Computed values

[PBEsol] YFeIn (C2/m, no. 12) (remark: without LO-TO splitting): highest-frequency Γ mode without LO–TO splitting = 294 cm-1
[r2SCAN] Ho3Ir (Pnma, no. 62) (remark: 4f levels left out): calculated band-gap energy = 0.00 eV